Computed values

Q: What does PBE+U give for Ca3Gd4Pt4Sn13 [P4/m]?
A: The volume of the conventional unit cell (24 atoms) is 615.4 Å³.

Q: What does r2SCAN give for Y4ScS5 [I4/mmm]?
A: The volume of the conventional unit cell is 409.8 Å³ and the number of atoms in the cell is 20.

Task: estimate the PBEsol result for MnRh [Pm-3m].
Answer: volume of the conventional unit cell (2 atoms) 26.67 Å³ and volume per atom 13.33 Å³

Task: estimate the r2SCAN+rVV10 result for tantalum tetratelluride (TaTe4) [P4/ncc].
Answer: volume of the conventional unit cell (60 atoms) 1776 Å³ and volume per atom 29.60 Å³

Task: estimate the r2SCAN result for V2FeS4 [C2/m].
Answer: volume of the conventional unit cell (Z = 2) 233.1 Å³ and volume per atom 16.65 Å³

Q: What does r2SCAN give for Ga2CoGd [Cmcm]?
A: The volume of the conventional unit cell (16 atoms) is 278.2 Å³.

Q: What does HSE06+D3 give for RhMnCuO4 [Imma]?
A: The volume of the conventional unit cell (28 atoms) is 287.8 Å³.

Task: estimate the LDA result for Al5NP3As [Imm2].
Answer: volume of the conventional unit cell 358.2 Å³, number of atoms in the cell 20 and volume per atom 17.91 Å³

Task: estimate the r2SCAN0 result for CsErZnSe3 [Cmcm].
Answer: volume of the conventional unit cell 718.8 Å³, number of formula units Z 4 and volume per atom 29.95 Å³

Q: What does r2SCAN give for Ti2PtO6 [Cmmm]?
A: The volume of the conventional unit cell (Z = 4) is 380.9 Å³ and the volume per atom is 10.58 Å³.

Task: estimate the r2SCAN+U result for FeF3 [P21].
Answer: volume of the conventional unit cell 196.2 Å³ and number of formula units Z 4

Task: estimate the PBE result for Al6Sb4AsP [C222].
Answer: volume of the conventional unit cell (Z = 2) 656.1 Å³

Task: estimate the MACE-MPA-0 (machine-learned potential) result for zinc metastannate (ZnSnO3) [C2/m].
Answer: volume of the conventional unit cell 255.1 Å³ and number of formula units Z 4

Task: estimate the MEAM (force field) result for L12 Cu3Pd [Pm-3m].
Answer: volume of the conventional unit cell (4 atoms) 48.19 Å³

Task: estimate the PBEsol result for lautite (CuAsS).
Answer: volume of the conventional unit cell (12 atoms) 226.3 Å³

Task: estimate the r2SCAN result for ordered Al0.5In1.5SiS [C2].
Answer: volume of the conventional unit cell (16 atoms) 411.2 Å³

Q: What does HSE06 give for GaZnLa [Imm2]?
A: The volume of the conventional unit cell (Z = 4) is 274.1 Å³.

Q: What does r2SCAN give for Li2CaYF8 [I-4]?
A: The volume of the conventional unit cell is 291.1 Å³ and the number of atoms in the cell is 24.

Q: What does r2SCAN give for Mg2ScCr3O6(CO3)2 [P1]?
A: The volume of the conventional unit cell is 201.6 Å³, the number of formula units Z is 1 and the volume per atom is 10.08 Å³.

Q: What does BEEF-vdW give for La2Zn2Sn [Immm]?
A: The volume of the conventional unit cell is 263.8 Å³ and the number of atoms in the cell is 10.

Task: estimate the PBEsol result for AlSiP [P3m1].
Answer: volume of the conventional unit cell (6 atoms) 122.4 Å³

Q: What does PBEsol give for Nb2CuLaO7Cl [P4/mmm]?
A: The volume of the conventional unit cell is 173.0 Å³ and the number of atoms in the cell is 12.

Task: estimate the r2SCAN result for ScCu3Ge2 [C2/m].
Answer: volume of the conventional unit cell (Z = 4) 352.3 Å³ and volume per atom 14.68 Å³

Task: estimate the PET-MAD-S 1.6 (machine-learned potential) result for AuIrS4 [P2/m].
Answer: volume of the conventional unit cell (Z = 1) 113.4 Å³

Task: estimate the r2SCANh result for half-Heusler SnRhNb.
Answer: volume of the conventional unit cell 232.2 Å³ and number of atoms in the cell 12

Q: What does PET-OMat-S (machine-learned potential) give for MgCd3Te4 [I-42m]?
A: The volume of the conventional unit cell (16 atoms) is 573.6 Å³.

Task: estimate the PET-OMAD-S (machine-learned potential) result for MoTiC2 [P3m1].
Answer: volume of the conventional unit cell 93.30 Å³ and number of formula units Z 2

Q: What does r2SCAN give for Al13Os4 [C2/m]?
A: The volume of the conventional unit cell is 519.2 Å³ and the number of formula units Z is 2.

Task: estimate the r2SCAN+rVV10 result for GaPtSr2Ge2 [Fmmm].
Answer: volume of the conventional unit cell (Z = 8) 1166 Å³

Q: What does r2SCAN give for Pb4CaSe2S3 [C2/m]?
A: The volume of the conventional unit cell (Z = 2) is 544.0 Å³ and the volume per atom is 27.20 Å³.

Task: estimate the HSE06 result for InNa4I5 [Immm].
Answer: volume of the conventional unit cell (Z = 2) 727.1 Å³ and volume per atom 36.35 Å³

Q: What does r2SCAN give for MgGeB2O6 [R-3]?
A: The volume of the conventional unit cell (hexagonal axes) is 261.0 Å³ and the number of formula units Z is 3.